Simulation summary

Crystal, Symmetry, Method, Result
TiAl5, Amm2, EAM (force field), unit-cell volume 207.1 Å³; number of atoms in the cell 12; volume per atom 17.26 Å³
phenakite-type Li2BeF4, -, HSE06+D3, unit-cell volume (hexagonal axes) 1326 Å³; number of formula units Z 18
orthorhombic ZrTiGe2O8, "Cmm2, No. 35", HSE06, unit-cell volume (24 atoms) 249.2 Å³
brookite (TiO2), -, r2SCAN, unit-cell volume 258.5 Å³; number of atoms in the cell 24